Calculated properties

Formula; Symmetry; Functional; Result
Zn₃AgSc₄; R3̄m; r²SCAN; "volume of the unit cell (hexagonal axes) 452.6 Å³; number of formula units Z 3"
Zn₅Au₆Mn; P2/m; r²SCAN; "volume of the unit cell 189.2 Å³; number of formula units Z 1"
Y3CoScS7; P63; SevenNet-0 (machine-learned potential); "volume of the unit cell (24 atoms) 508.3 Å³; volume per atom 21.18 Å³"
MgZnO2; R-3m; r2SCAN+D3(BJ)-ATM; "volume of the unit cell (hexagonal axes) 226.4 Å³; number of atoms in the cell 24"
MoTi; C2/m; EAM (force field); "volume of the unit cell 197.6 Å³; number of atoms in the cell 12; volume per atom 16.47 Å³"
SnCa₂SrTe₄; P2/m; r2SCAN+rVV10; "volume of the unit cell (8 atoms) 267.6 Å³; volume per atom 33.45 Å³"
AlMn₃Sc₂; R3̄m; GGA-PBEsol; "volume of the unit cell (hexagonal axes, 18 atoms) 255.4 Å³; volume per atom 14.19 Å³"
CeRb₂Cs₃F₉; P3̄m1; r²SCAN; "volume of the unit cell 380.2 Å³; number of atoms in the cell 15"
silver thioarsenate (Ag₃AsS₄); I4̄2m; GGA-PBEsol; "volume of the unit cell (Z = 2) 349.8 Å³; volume per atom 21.86 Å³"
Mo₄WS₁₀; Cm; PET-OMat-S+D3(BJ) (machine-learned potential); "volume of the unit cell 524.9 Å³; number of formula units Z 2"
AuK₂P; Cmcm; WC; "volume of the unit cell (Z = 4) 438.6 Å³; volume per atom 27.41 Å³"
AlPd₇Ge₂; I4/mmm; r²SCAN; "volume of the unit cell 312.7 Å³; number of formula units Z 2; volume per atom 15.64 Å³"